Simulation summary

Crystal  Symmetry  System  Functional  Median mean free path of heat carriers [nm]  Median heat-carrier speed [km/s]  Median τ$_{ph}$ (heat carriers) [ps]
CoIn$_{2}$TeO$_{8}$  Cmmm  calculated at 300 K  r2SCAN+U  20  3.5  5.1
CaAg$_{2}$ZnF$_{8}$  P$\bar{1}$  calculated at 300 K  r2SCAN  1.6  2.0  0.83